First-principles data

Crystal  Symmetry  System  Method  Remark  Result
double perovskite La2NiTiO6  -  (010) face, 5.5 Å film  r2SCAN+rVV10  -  maximum atom-resolved spin moment 1.607 Bohr magnetons
double perovskite Ba2CoReO6  -  -  r²SCAN  -  ρ 7.79 g/cm^3; E_coh 5.68 eV per atom
fcc Au(110)/monoclinic Ba3As14(010)  -  -  r2SCAN+rVV10 with HSE06 band edges  this method failed a lab check: a barrier's change between two metals on one substrate  Φ_Bn 0.886 eV; Φ_Bp 0.872 eV
MgAgAl  Cmcm  on the lattice of MgCuAl  r²SCAN  -  average nearest-neighbour interatomic distance 2.618 Å; avg. NN distance at the Ag site (11 neighbors) 2.751 Å